As measured, CdTe (F-43m) has a band gap of 1.45 eV (bulk). With PBE0, we obtain for cadmium(II) telluride a calculated bandgap of 2.09 eV.

Calculations on W<sub>2</sub>Si<sub>3</sub>As<sub>3</sub>S<sub>4</sub> (P-3) with HSE06 yield a calculated bandgap of 1.35 eV.

With HSE06, we obtain for In<sub>2</sub>CuF<sub>8</sub> (C2/m) a calculated bandgap of 4.48 eV.

With PBEsol+DMFT, we obtain for a (0001)-oriented slab of Ni<sub>3</sub>Ta (~13 Å thick) a calculated bandgap of 0.00 eV.

With GW (G0W0 from r2SCAN), we obtain for Ga<sub>2</sub>Y<sub>2</sub>Sc<sub>3</sub>N<sub>7</sub> (R3m) a calculated bandgap of 1.04 eV.

Calculations on CuHg2InSe4 (I-4) with HSE06 yield a calculated bandgap of 0.29 eV.

With HSE06, we obtain for a (100) film of Zr2Sn (about 8 Å thick, with Al for the outermost Sn) a calculated bandgap of 0.00 eV.

As measured, Mg3N2 (anti-bixbyite, Ia-3) has a band gap of 2.8 eV. Calculations on trimagnesium dinitride (P6<sub>3</sub>/mmc) with PBEsol yield a calculated bandgap of 1.33 eV.

With DD-RSH-CAM, we obtain for AlInZnS<sub>4</sub> (I-4) (+3% (100) biaxial strain) a calculated bandgap of 3.77 eV.

Calculations on orthorhombic BaMgSnSb₂ (Cmc2₁) with HSE06 yield a calculated bandgap of 0.00 eV.

With PBEsol, we obtain for K4ZnCdPbSn (Cm) (remark: doubtful: the gap is so narrow that the bands may be crossed or inverted) a calculated bandgap of 0.07 eV.

Calculations on Mg<sub>4</sub>Cu<sub>11</sub>O<sub>15</sub> (Pm) with r2SCAN yield a calculated bandgap of 0.58 eV.

Calculations on GaPd<sub>2</sub>Mg<sub>2</sub> (Immm) with optB88-vdW yield a calculated bandgap of 0.00 eV.

With r2SCAN, we obtain for SnPt<sub>4</sub>Ba<sub>2</sub>As<sub>3</sub> (P-4m2) a calculated bandgap of 0.00 eV.

Calculations on HfCuRbTe<sub>3</sub> (Cmcm) with HSE06 yield a calculated bandgap of 0.38 eV.

Calculations on ZnAgSr<sub>2</sub> (Amm2) with HSE06 yield a calculated bandgap of 0.00 eV.

Calculations on a MoVTa<sub>4</sub>(110) slab (P4/mmm) (slab thickness = 9.0 Å) with r2SCAN+SOC yield a calculated bandgap of 0.00 eV.

With HSE06, we obtain for Ga<sub>6</sub>Cs<sub>2</sub>Ge<sub>3</sub>Te<sub>14</sub> (P-3m1) a calculated bandgap of 0.99 eV.

With HSE06, we obtain for PdBa<sub>4</sub>P<sub>2</sub> (I-42d) a calculated bandgap of 0.99 eV.

With r2SCAN, we obtain for GaIn<sub>5</sub>Zr<sub>6</sub> (Immm) a calculated bandgap of 0.00 eV.

Calculations on AlGa<sub>2</sub>As<sub>3</sub> (P3m1) with PBEsol yield a calculated bandgap of 0.71 eV.

With BEEF-vdW, we obtain for AlNi<sub>6</sub>Ta (P4/mmm) a calculated bandgap of 0.00 eV.

Calculations on Pd<sub>2</sub>Ni (Pnma) with HSE06 yield a calculated bandgap of 0.00 eV.

With HSE06, we obtain for PtMgBa<sub>3</sub>O<sub>6</sub> (R-3c) a calculated bandgap of 4.39 eV.